Calculations on Cs₄ZnSb₂ (cesium zinc antimonide) (space group R3̄m, no. 166) with GGA-PBEsol yield a volume of the conventional unit cell (hexagonal axes) of 1066 Å³, a number of formula units Z of 3 and a volume per atom of 50.78 Å³.
Calculations on manganese hexafluorotitanate (space group R3̄, no. 148) with r2SCAN+U yield a volume of the conventional unit cell (hexagonal axes) of 335.8 Å³, a number of atoms in the cell of 24 and a volume per atom of 13.99 Å³.
With CHGNet 0.3.0 (machine-learned potential), we obtain for Li₂SbNbO₆ (space group R3, no. 146) a volume of the conventional unit cell (hexagonal axes) of 327.1 Å³, a number of formula units Z of 3 and a volume per atom of 10.90 Å³.
With r²SCAN, we obtain for Sr₂Ir₂Si₂B (space group C2/m, no. 12) a volume of the conventional unit cell of 285.7 Å³ and a number of atoms in the cell of 14.
Calculations on ScB2 (space group I41/amd) with r²SCAN yield a volume of the conventional unit cell of 120.1 Å³, a number of atoms in the cell of 12 and a volume per atom of 10.01 Å³.
Calculations on Mg₂Ni₂H (magnesium nickel hydride) (space group P4/mmm, no. 123) with r²SCAN yield a volume of the conventional unit cell of 57.70 Å³ and a number of formula units Z of 1.
With r2SCAN+rVV10, we obtain for RuPoBr₆ (space group P1, no. 1) a volume of the conventional unit cell of 513.0 Å³ and a number of formula units Z of 2.
With PET-OMAD-S (machine-learned potential), we obtain for the Zr-Ti-Ni-Sn compound Zr₃TiNi₄Sn₄ (space group P4̄3m, no. 215) a volume of the conventional unit cell of 218.7 Å³ and a number of atoms in the cell of 12.
With GAM, we obtain for HfZrCSe (space group R3m) a volume of the conventional unit cell (hexagonal axes) of 194.4 Å³ and a number of atoms in the cell of 12.
Calculations on ScGaSb₂ (scandium gallium antimonide) (space group Pmn2₁, no. 31) with r2SCAN+rVV10 yield a volume of the conventional unit cell (80 atoms) of 2142 Å³.
With PET-OMat-S (machine-learned potential), we obtain for the Fe-Pt-Co compound Fe₄Pt₃Co (space group C2/m, no. 12) a volume of the conventional unit cell of 213.3 Å³ and a number of formula units Z of 2.
Calculations on FeAl₂F₉ (iron aluminum fluoride) (space group P3̄m1, no. 164) with r2SCAN+U yield a volume of the conventional unit cell of 150.2 Å³ and a number of atoms in the cell of 12.
With GGA-PBEsol, we obtain for La3Mn2O7 (space group I4/mmm) (remark: doubtful) a volume of the conventional unit cell of 295.3 Å³ and a number of formula units Z of 2.
Calculations on MgMn₂Cl₆ (magnesium manganese chloride) (space group C2/m, no. 12) with r2SCAN+rVV10 (remark: not the ground state) yield a volume of the conventional unit cell (Z = 2) of 403.8 Å³.
Calculations on HgZn₂S₂Se (space group Imm2, no. 44) with GGA-PBEsol yield a volume of the conventional unit cell (Z = 2) of 264.9 Å³.
With r2SCAN+U+rVV10, we obtain for Rb₃NaFe₂Cl₈ (rubidium sodium iron chloride) (space group C2/m, no. 12) a volume of the conventional unit cell of 813.1 Å³ and a number of formula units Z of 2.
Calculations on CuAu-ordered Ga₂PAs (space group P4̄m2, no. 115) with rev-vdW-DF2 yield a volume of the conventional unit cell of 88.61 Å³, a number of formula units Z of 1 and a volume per atom of 22.15 Å³.
With GGA-PBE, we obtain for ScInO₃ (scandium indium oxide) (space group R3c, no. 161) a volume of the conventional unit cell (hexagonal axes) of 377.0 Å³, a number of formula units Z of 6 and a volume per atom of 12.57 Å³.
Calculations on w-BN (space group P63mc) with LDA yield a volume of the conventional unit cell (4 atoms) of 22.99 Å³.
Calculations on C₂GeSi (space group P3m1, no. 156) with GFN1-xTB (tight binding) yield a volume of the conventional unit cell (8 atoms) of 101.1 Å³.
With rev-vdW-DF2, we obtain for ZrV₂Se₄Te₂ (space group P3m1, no. 156) a volume of the conventional unit cell of 207.8 Å³ and a number of atoms in the cell of 9.
Calculations on the Li-Pt compound Li₂Pt (space group P6/mmm, no. 191) with r²SCAN yield a volume of the conventional unit cell of 40.59 Å³ and a number of formula units Z of 1.
With HSE06, we obtain for Ca6Sn2NF (space group Fm-3m) a volume of the conventional unit cell of 944.8 Å³ and a number of atoms in the cell of 40.
With GFN1-xTB (tight binding), we obtain for Si3Ge5 (space group P-43m) a volume of the conventional unit cell of 187.4 Å³ and a number of formula units Z of 1.
Calculations on the La-Al compound LaAl (space group Pbcm, no. 57) with r²SCAN yield a volume of the conventional unit cell of 427.4 Å³, a number of atoms in the cell of 16 and a volume per atom of 26.71 Å³.
With r2SCAN+rVV10, we obtain for Cs₂PbSnTe₄ (cesium lead tin telluride) (space group I4̄2m, no. 121) a volume of the conventional unit cell of 653.3 Å³ and a number of formula units Z of 2.
Calculations on the V-Mn-Fe compound V₂MnFe (space group P4/mmm, no. 123) with GGA-PBEsol yield a volume of the conventional unit cell (4 atoms) of 45.56 Å³.
With r²SCAN, we obtain for Zn4Ga5Al3O16 (space group R-3m) a volume of the conventional unit cell (hexagonal axes, 84 atoms) of 840.8 Å³ and a volume per atom of 10.01 Å³.
Calculations on the Mg-Ag-Cd compound MgAg₆Cd (space group Pmm2, no. 25) with r²SCAN yield a volume of the conventional unit cell of 141.5 Å³, a number of formula units Z of 1 and a volume per atom of 17.69 Å³.
Calculations on the Ru-Ir-Ag compound Ru₂Ir₃Ag (space group P4/mmm, no. 123) with HSE06 yield a volume of the conventional unit cell (Z = 1) of 85.64 Å³.
With HISS, we obtain for HfZrSi4C6 (space group Cm) a volume of the conventional unit cell of 285.8 Å³ and a number of atoms in the cell of 24.
With GGA-PBE, we obtain for hexagonal close-packed tantalum a volume of the conventional unit cell of 37.33 Å³ and a number of atoms in the cell of 2.